DFT (r2SCAN) run on BaV3S6 (#162) (remark: the magnetic order is undecided) finished: magnetic moment per formula unit = 5.0 μB